Q: What does DFT (r2SCAN) give for ScIrAl5 in P4/mmm?
A: The unscreened free-carrier plasma energy ħω_p is 4.70 eV, the lowest bare plasma energy over all polarisations is 3.65 eV, the lowest-energy plasmon is 16.79 eV, the α_s (opaque sample) is 44 %, the visible light transmittance of a 10 nm film is 22 % and the hyperbolic bandwidth is 0.00 eV.

Q: What does r2SCAN+rVV10 give for AgInBi2 in P4/mmm?
A: The unscreened free-carrier plasma energy ħω_p is 6.95 eV, the lowest bare plasma energy over all polarisations is 6.02 eV, the lowest-energy plasmon is 11.66 eV, the Q_LSP (−ε′/ε″) at 633 nm is 0.23, the α_s (opaque sample) is 26 % and the visible light transmittance of a 10 nm film is 13 %.

Task: estimate the DFT (r2SCAN) result for La2Pd4InSn3 in P-4m2.
Answer: unscreened free-carrier plasma energy ħω_p 4.41 eV, lowest bare plasma energy over all polarisations 3.76 eV, lowest-energy plasmon 12.35 eV, Q_LSP (−ε′/ε″) at 633 nm 0.42, α_s (opaque sample) 41 % and visible light transmittance of a 10 nm film 41 %

Q: What does DFT (r2SCAN) give for Pd6Au2BP in R-3?
A: The unscreened free-carrier plasma energy ħω_p is 3.47 eV, the lowest bare plasma energy over all polarisations is 3.39 eV, the Q_LSP (−ε′/ε″) at 633 nm is 0.01, the α_s (opaque sample) is 43 %, the visible light transmittance of a 10 nm film is 23 % and the hyperbolic bandwidth is 0.00 eV.

Task: estimate the r2SCAN+U result for Sr2LaMn2O7 in I4/mmm.
Answer: unscreened free-carrier plasma energy ħω_p 2.78 eV, lowest bare plasma energy over all polarisations 0.60 eV, lowest-energy plasmon 11.55 eV, α_s (opaque sample) 73 %, visible light transmittance of a 10 nm film 82 % and hyperbolic bandwidth 0.94 eV

Q: What does DFT (r2SCAN) give for Ca2Co3Ir2B4 in Fmmm?
A: The unscreened free-carrier plasma energy ħω_p is 2.95 eV, the lowest bare plasma energy over all polarisations is 2.63 eV, the lowest-energy plasmon is 17.64 eV, the α_s (opaque sample) is 47 %, the visible light transmittance of a 10 nm film is 27 % and the hyperbolic bandwidth is 0.00 eV.

Q: What does DFT (r2SCAN) give for LaY2Pd in P4/mmm?
A: The unscreened free-carrier plasma energy ħω_p is 3.25 eV, the lowest bare plasma energy over all polarisations is 2.36 eV, the lowest-energy plasmon is 10.85 eV, the Q_LSP (−ε′/ε″) at 633 nm is 0.35, the α_s (opaque sample) is 39 % and the visible light transmittance of a 10 nm film is 27 %.

Q: What does r2SCAN+rVV10 give for La4Zn3Bi8 in I-42m?
A: The unscreened free-carrier plasma energy ħω_p is 4.42 eV, the lowest bare plasma energy over all polarisations is 1.18 eV, the lowest-energy plasmon is 12.36 eV, the α_s (opaque sample) is 46 %, the visible light transmittance of a 10 nm film is 21 % and the hyperbolic bandwidth is 0.51 eV.

Task: estimate the DFT (r2SCAN) result for Y3ScP4 in Cmmm.
Answer: unscreened free-carrier plasma energy ħω_p 1.89 eV, lowest-energy plasmon 0.51 eV, energy width of the transparent range above the plasmon 0.28 eV, α_s (opaque sample) 62 %, visible light transmittance of a 10 nm film 38 % and hyperbolic bandwidth 0.00 eV

Task: estimate the DFT (r2SCAN) result for Y3Cu4Zn2 in C2/m.
Answer: unscreened free-carrier plasma energy ħω_p 4.88 eV, lowest bare plasma energy over all polarisations 4.20 eV, lowest-energy plasmon 12.74 eV, Q_LSP (−ε′/ε″) at 633 nm 1.7, α_s (opaque sample) 27 % and visible light transmittance of a 10 nm film 47 %

Q: What does DFT (r2SCAN) give for Ca2Ni4PtAs3 in P-4m2?
A: The unscreened free-carrier plasma energy ħω_p is 4.04 eV, the lowest bare plasma energy over all polarisations is 2.64 eV, the lowest-energy plasmon is 15.64 eV, the Q_LSP (−ε′/ε″) at 633 nm is 0.38, the α_s (opaque sample) is 41 % and the visible light transmittance of a 10 nm film is 34 %.

Q: What does DFT (r2SCAN) give for Sc3PtO in Cmcm?
A: The unscreened free-carrier plasma energy ħω_p is 2.42 eV, the lowest bare plasma energy over all polarisations is 1.70 eV, the lowest-energy plasmon is 9.09 eV, the Q_LSP (−ε′/ε″) at 633 nm is 0.16, the α_s (opaque sample) is 48 % and the visible light transmittance of a 10 nm film is 41 %.

Task: estimate the DFT (r2SCAN) result for MoPd3 in R-3m.
Answer: unscreened free-carrier plasma energy ħω_p 6.71 eV, lowest bare plasma energy over all polarisations 4.97 eV, lowest-energy plasmon 9.15 eV, Q_LSP (−ε′/ε″) at 633 nm 0.42, α_s (opaque sample) 27 % and visible light transmittance of a 10 nm film 13 %

Q: What does DFT (r2SCAN) give for Ag3In3Ga8 in Immm?
A: The unscreened free-carrier plasma energy ħω_p is 6.01 eV, the lowest bare plasma energy over all polarisations is 5.38 eV, the lowest-energy plasmon is 12.56 eV, the Q_LSP (−ε′/ε″) at 633 nm is 1.1, the α_s (opaque sample) is 18 % and the visible light transmittance of a 10 nm film is 12 %.

Task: estimate the DFT (r2SCAN) result for Sc3NiPt2In3 in P-62m.
Answer: unscreened free-carrier plasma energy ħω_p 3.91 eV, lowest bare plasma energy over all polarisations 3.00 eV, lowest-energy plasmon 12.95 eV, α_s (opaque sample) 44 %, visible light transmittance of a 10 nm film 22 % and hyperbolic bandwidth 0.00 eV

Q: What does DFT (r2SCAN) give for CoPtZn2 in Fm-3m?
A: The unscreened free-carrier plasma energy ħω_p is 5.49 eV, the lowest-energy plasmon is 13.98 eV, the Q_LSP (−ε′/ε″) at 633 nm is 0.80, the α_s (opaque sample) is 32 %, the visible light transmittance of a 10 nm film is 28 % and the avg. Im ε_inter for λ from 800 to 2500 nm is 43.